Zr2Rh3Ir3 [Pmmm] by DFT (r2SCAN) -> Zr 4d projected DOS at the Fermi level (states/eV per Zr atom) 0.43, Rh 4d projected DOS at the Fermi level (states/eV per Rh atom) 0.56, Ir 5d projected DOS at the Fermi level (states/eV per Ir atom) 0.65
tetragonal Sn2YLa9 [P4/mmm] by DFT (r2SCAN) -> electric field gradient Vzz at Sn 2.03 ×10²¹ V/m², η of the EFG at Sn 0.00
orthorhombic TaZr2C2 [Pmmm], neutral C vacancy defect (v_C), C-rich growth conditions by DFT (r2SCAN) -> formation energy E_f 1.08 eV
cubic Fe4WNb [F-43m] by DFT (r2SCAN) -> magnetisation μ0M 1.43 T, spin polarization ratio at the Fermi level 1 %
monoclinic BiCuPd4 [C2/m] by DFT (r2SCAN) -> unscreened plasma energy of the conduction electrons 5.25 eV, lowest bare plasma energy over all polarisations 4.30 eV, −ε1/ε2 at 633 nm 0.41, solar absorptance of an opaque sample 35 %, T_vis of a 10 nm film 26 %, width of the hyperbolic region 0.00 eV
cubic Cu3AsS4 [P-43m] by DFT (r2SCAN) -> maximum phonon energy 41 meV
ZrO2 (111) [Fm-3m]/GaGeTe (0001) [R-3m] interface by r2SCAN+rVV10 -> ideal work of separation (W_sep) 0.27 J/m2, d_min (film–substrate) 3.33 angstrom, interface dipole barrier 0.06 eV
triclinic Fe10O9F11 [P1] by r2SCAN+U -> average Bader volume per Fe atom 7.9 Å^3, average Bader volume per O atom 13.2 Å^3, average Bader volume per F atom 12.4 Å^3